MoAl$_{4}$(001) surface (Cm), terminated by 2 Al, with 2 Al beneath / DFT (r2SCAN) / work function Φ 4.2 eV
Fe$_{3}$Pt$_{4}$Al(113) surface (P4/mmm) / DFT (r2SCAN) / work function Φ 4.6 eV
Ru$_{3}$PdGa$_{4}$(104) surface (P4/mmm) / DFT (r2SCAN) / work function Φ 4.8 eV
Pt4Zn3Ga (I4/mmm), (100) surface, 10.0 Å film / BEEF-vdW / work function Φ 4.9 eV
MnCu$_{3}$(001) surface (I4/mmm), terminated by 2 Cu, with MnCu beneath / DFT (r2SCAN) / work function Φ 4.4 eV
η-carbide-type Ti$_{4}$Ir$_{2}$O(110) surface, Ti$_{3}$Ir$_{2}$O-terminated, with Ti$_{2}$Ir beneath / DFT (r2SCAN) / work function Φ 3.9 eV
Cr$_{3}$Pd$_{2}$(110) surface (I4/mmm), film 7.8 angstroms in thickness / MS-B86bl (remark: doubtful: the cells may be in different spin or electronic states, so their differences needn't come from the stated change) / work function Φ 4.7 eV
SrCa$_{3}$Al$_{8}$(01$\bar{1}$2) surface (R3m), terminated by half a layer of Al, with 2 Ca beneath / DFT (r2SCAN) / work function Φ 2.8 eV
nonacobalt octasulfide(110) surface (Fm$\bar{3}$m) / DFT (r2SCAN) / work function Φ 4.4 eV
Sc$_{3}$GeN$_{2}$(10$\bar{1}$2) surface (P6$_{3}$/mmc) / DFT (r2SCAN) / work function Φ 3.1 eV
Ni2Be3Si (P-3m1), (01-11) surface, no spin / DFT-PBEsol / work function Φ 4.6 eV
Ti$_{4}$NbGe$_{3}$(0001) surface (P$\bar{3}$1m) / DFT (r2SCAN) / work function Φ 3.3 eV
Sc3AuGa5 (P-62m), (11-21) surface, ending in AuGa over Sc / DFT (r2SCAN) / work function Φ 4.4 eV
SrGe2 (R-3m), (11-20) surface, 4.1 Å film / DFT (r2SCAN) / work function Φ 3.2 eV
FeRh$_{3}$Al$_{4}$(104) surface (P4/mmm) / DFT (r2SCAN) / work function Φ 4.8 eV
Mg$_{3}$Bi$_{4}$Sb$_{2}$(010) surface (P$\bar{1}$) / r2SCAN+rVV10 / work function Φ 4.2 eV
Y$_{3}$Mg$_{3}$RhPtCu(10$\bar{1}$0) surface (P$\bar{6}$), Mg-terminated, with Pt beneath / DFT (r2SCAN) / work function Φ 3.5 eV
ThMgC(111) surface (P4/nmm) / DFT (r2SCAN) / work function Φ 2.7 eV
Y$_{3}$SnTe$_{2}$(10$\bar{1}$) surface (C2/c) / r2SCAN+rVV10 / work function Φ 3.4 eV
Ni$_{4}$GeSi$_{3}$(012) surface (P2$_{1}$/m), treated as non-magnetic / DFT (r2SCAN) / work function Φ 4.8 eV
Tl$_{2}$Mn$_{3}$Te$_{6}$(001) surface (C2/m) / DFT (r2SCAN) / work function Φ 3.8 eV
Mg$_{4}$Ag$_{5}$Zn, (110)-oriented slab, thickness ~9 Å, In replacing the outermost Mg atoms / optB88-vdW / work function Φ 4.4 eV
Ag$_{3}$FeF$_{8}$(100) surface (P1), Ag-terminated, with 4 F beneath / DFT (r2SCAN) / work function Φ 7.1 eV
ZnCo₇B₄ (Amm2, #38), (010) face / DFT (r2SCAN) / work function Φ 5.2 eV